DFT results

Within r2SCAN+U, trigonal MnO₆SrTe (P312, trigonal) is found to have an elastic constant (C11) of 242 GPa, an elastic constant (C12) of 103 GPa, an elastic constant (C13) of 58.6 GPa, an elastic constant (C33) of 126 GPa, an elastic constant (C44) of 44.8 GPa and an elastic constant (C15) of -18.0 GPa.